Calculated properties

According to hybrid DFT (HSE06), C in an interstitial position in amorphous LaSiO (atomic ratio La:Si:O = 18.2:18.2:63.6) (mean value for the sites sampled) (remark: this method missed its lab check; a learned potential made the glass) has a vertical level above valence band (charge 0 to -1) of 5.19 eV, a vertical level below conduction band (charge 0 to -1) of 0.62 eV, a vertical level above valence band (charge -1 to 0) of 1.84 eV, a vertical level below conduction band (charge -1 to 0) of 3.99 eV, a vertical level above valence band (charge -1 to -2) of 5.52 eV and a vertical level below conduction band (charge -1 to -2) of 0.32 eV.
According to hybrid DFT (HSE06), C in an interstitial position in amorphous AlHfO (atomic ratio Al:Hf:O = 25:12.5:62.5) (mean value for the sites sampled) (remark: this method missed its lab check; a learned potential made the glass) has a vertical level above valence band (charge -3 to -2) of 1.78 eV, a vertical level below conduction band (charge -3 to -2) of 3.95 eV, a vertical level above valence band (charge -3 to -4) of 5.31 eV, a vertical level below conduction band (charge -3 to -4) of 0.42 eV, a vertical level above valence band (charge -4 to -3) of 2.27 eV and a vertical level below conduction band (charge -4 to -3) of 3.46 eV.